Calculated properties

- Fe3Al2 (Fdd2), -0.8% biaxial strain in the (010) plane: PET-OMat-S (machine-learned potential) energy difference ΔE with respect to the unstrained lattice 1.525 meV atom⁻¹, average in-plane stress (tensile positive) -2.389 GPa